{"formula": "BiB3O6", "sg": "P21", "xc": "DFT (r2SCAN)", "net magnetic moment per formula unit [μB]": 0.00}
{"formula": "CsNpSe2", "sg": "P63/mmc", "xc": "r²SCAN+rVV10", "magnetic moment per formula unit [μB]": 4.0}
{"formula": "CoNi2OsRhIr2Pt3", "sg": "P4mm", "xc": "DFT (r2SCAN)", "remark": "the magnetic order is undecided", "net magnetic moment [μB/formula unit]": 0.00}
{"formula": "NdNi4Cd", "sg": "F-43m", "xc": "hybrid DFT (HSE06)", "remark": "another spin order may be lower", "magnetic moment [μB/formula unit]": 1.84}
{"formula": "MnRhTe", "sg": "F-43m", "xc": "DFT (PBEsol)", "magnetic moment per formula unit [μB]": 4.00}
{"formula": "Mn3Fe3Ga2", "sg": "Pmmm", "xc": "r²SCAN-L", "remark": "other calculations of this phase find no net moment", "net moment [μB/formula unit]": 12.04}
{"formula": "vanadium cadmium iodide VCdI4", "sg": "C2/m", "xc": "DFT (LDA)", "remark": "other calculations of this phase find no net moment", "total magnetic moment [μB/formula unit]": 3.0}
{"formula": "aluminum boride AlB", "sg": "P-3m1", "xc": "DFT (r2SCAN)", "total magnetic moment [μB per formula unit]": 0.00}
{"formula": "Ta-Tc compound TaTc", "sg": "Pm-3m", "xc": "r²SCAN+rVV10", "magnetic moment [μB/formula unit]": 0.00}
{"formula": "La-Co-Al compound La3CoAl", "sg": "R3", "xc": "DFT (r2SCAN)", "total spin moment [μB/formula unit]": 0.00}
{"formula": "tantalum vanadium silicide Ta4VSi3", "sg": "I4/mcm", "xc": "DFT (PBE)", "total spin moment per formula unit [μB]": 0.00}
{"formula": "plutonium sulfide PuS3", "sg": "P21/m", "xc": "r²SCAN+rVV10", "magnetic moment [μB per formula unit]": 4.0}